Calculated properties

[r²SCAN+rVV10] FeNbO₄ (iron(III) niobate) [I4̄m2]: total magnetic moment = 0.00 μB per formula unit
[r2SCAN] HfMnB₄ [Cmmm]: magnetic moment per formula unit = 0.00 μB
[r2SCAN] Ti₃Rh₉Pt₆H₂ [C222]: total spin moment = 0.00 μB per formula unit
[PBEsol] VHfS₄ [I4̄] (remark: another spin order may be lower): net magnetic moment per formula unit = 1.00 μB
[r²SCAN+rVV10] C26H18Br2Cl2CuN4O6S2 [P-1]: net magnetic moment per formula unit = 1.00 μB
[r2SCAN] YPd₂As₂ [I4/mmm]: total magnetic moment = 0.00 μB per formula unit
[r²SCAN+U+rVV10] molysite (ferric chloride): magnetic moment = 0.00 μB per formula unit
[r2SCAN] Cs2Ag2SiF12 [C2/m]: total magnetic moment = 0.00 μB/formula unit
[r2SCAN] double perovskite Cs₂NaBiF₆: magnetic moment = 0.00 μB/formula unit
[SCAN+rVV10] Mn₃FeGe₂F₁₂ [C2] (remark: another spin order may be lower): magnetic moment per formula unit = 19.00 μB
[LDA] Re3VS6Se2 [P3m1] (remark: another spin order may be lower): magnetic moment = 1.23 μB per formula unit
[r2SCAN] La₅GaTi₄O₁₇ [Pnnm]: total spin moment = 0.00 μB per formula unit
[PBE] Pa3UN6 [P3m1]: net magnetic moment = 2.75 μB/formula unit
[r2SCAN] rhombohedral double perovskite Sr₂CrOsO₆: net magnetic moment = 0.00 μB/formula unit
[r²SCAN+rVV10] LuCo₃B₂ [P6/mmm]: net magnetic moment = 0.27 μB/formula unit
[r²SCAN+rVV10] ZnTeO₃ (zinc tellurite) [R3̄]: total magnetic moment = 0.00 μB per formula unit
[B3LYP] LiYbW₂O₈ [P2/c]: magnetic moment = 1.00 μB/formula unit
[r²SCAN+rVV10] Sr₅Nb₂O₁₀ [C2]: magnetic moment per formula unit = 0.00 μB
[r²SCAN+rVV10] NbRhP [Pnma]: net magnetic moment per formula unit = 0.00 μB
[r2SCAN] CuScHf₂N₄ [P6₃/mmc]: magnetic moment = 0.00 μB/formula unit
[PBEsol] Co4N [Pm-3m]: total magnetic moment per formula unit = 6.15 μB
[r2SCAN] B20 manganese monosilicide: net magnetic moment = 2.0 μB/formula unit
[r2SCAN] Cs₂CdTe₂ [Ibam]: magnetic moment = 0.00 μB/formula unit
[r2SCAN] Ti₂Ni₈IrPtAl₄ [P4/mmm]: net moment = 0.00 μB/formula unit
[r2SCAN] CeIrN [P4₂/mmc] (remark: the magnetic order is undecided): total magnetic moment = 0.9 μB per formula unit
[r2SCAN] CoRhPt₂ [Cmmm]: magnetic moment = 3.22 μB/formula unit
[r2SCAN] ScAl(BO₃)₂ [R3̄]: magnetic moment = 0.00 μB/formula unit
[LDA] W₂FePt₉ [P4/mmm] (remark: another spin order may be lower): total magnetic moment = 2.82 μB per formula unit
[PBEsol] MnNbVO₆ [P1] (remark: another spin order may be lower): total magnetic moment = 5.00 μB/formula unit
[r²SCANh] CaCuO₂Br [Cmcm]: net moment per formula unit = 0.00 μB
[r2SCAN] MnNiPO₅ [C2/c]: net moment = 2.0 μB per formula unit
[r²SCAN+rVV10] Sr₂Ca₂Be₃(SO₄)F₁₂ [P4̄m2]: total magnetic moment = 0.00 μB per formula unit